Calculations on Ti4AlAsN2 (space group P-6m2) with r2SCAN yield an optical dielectric constant (real part, 633 nm) of 4.7 and an imaginary relative permittivity (2nk) at 633 nm of 22.

Calculations on Y2Ir4ZnGe3 (space group P-4m2) with r2SCAN yield an interband imaginary permittivity ε″ at 0.5 eV of 48, an interband imaginary permittivity ε″ at 0.75 eV of 32, an interband imaginary permittivity ε″ at 1 eV of 30, an interband imaginary permittivity ε″ at 1.25 eV of 17, an interband imaginary permittivity ε″ at 1.5 eV of 22 and an interband imaginary permittivity ε″ at 2 eV of 19.

With derived from the RPA on the spins' coupling (on r2SCAN+U's orbitals), we obtain for Ca2VO3 (space group P-3m1, No. 164) a ΔE_RPA = E(FM) − E(lowest antiparallel order) of 85 meV per magnetic atom.

With r2SCAN, we obtain for HfTi2 (space group P6/mmm) a D_calc of 7.93 g/cm3, a signed distance to the hull of all other phases (positive above) of -17 meV per atom, an E_coh of 5.26 eV/atom and a D(EF) of 0.57 per eV per atom.

Calculations on Nb2CrMn (space group P4/mmm, No. 123) with r2SCAN yield an ωp of 5.89 eV, a Fermi-surface rms average of vF of 6.29 ×10⁵ m/s, a product of electrical resistivity ρ and carrier mean free path λ of 9.43 ×10⁻¹⁶ Ω m², a lowest Drude plasma frequency of 5.86 eV, a maximum plasma energy ħω_p of 5.95 eV and a ρλ product along the best axis of 9.42 ×10⁻¹⁶ Ω m².

With r2SCAN, we obtain for Np2Rh2Sn (space group P4/mbm, No. 127) a formation enthalpy of -0.7 eV/atom.

With r2SCAN, we obtain for LaPdPt2Al2 (space group P-3m1) a La 5d PDOS at EF (states/eV/La atom) of 0.65, a La 4f PDOS at EF (states/eV/La atom) of 0.080, a Pd 4d PDOS at EF (states/eV/Pd atom) of 0.15, a Pt 5d PDOS at EF (states/eV/Pt atom) of 0.16 and an Al 3p PDOS at EF (states/eV/Al atom) of 0.51.

With HSE06, we obtain for ZrTa3C4 (space group Pm-3m, No. 221) a theoretical energy gap of 0.0 eV.

With r2SCAN, we obtain for CaLa3Ir8 (space group R3m, No. 160) an interband imaginary permittivity ε″ at 3 eV of 14 and an interband imaginary permittivity ε″ at 5 eV of 8.7.

Calculations on Ba2Mg2O2SeTe (space group P3m1, No. 156) with PBEsol yield an elastic modulus C13 of 31.79 GPa, an elastic modulus C33 of 67.35 GPa, an elastic modulus C44 of 26.11 GPa, a VRH Poisson's ratio of 0.299, a longitudinal sound velocity vl (polycrystalline) of 4.093 km s⁻¹ and a shear sound speed (polycrystalline) of 2.192 km s⁻¹.

Calculations on Ti3Te4 (space group C2/m, No. 12) (under an applied pressure of 3 GPa) with PET-OMat-S (machine-learned potential) yield a cell volume per atom of 23 A^3/atom.

With r2SCAN, we obtain for Pd6SnTe (space group P4/mmm, No. 123) a Te 5s orbital occupancy per atom of 1.8, an occupied Te 5s band center relative to the Fermi level of -12.33 eV, a Te 5p orbital occupancy per atom of 3.9 and an occupied Te 5p band center relative to the Fermi level of -5.15 eV.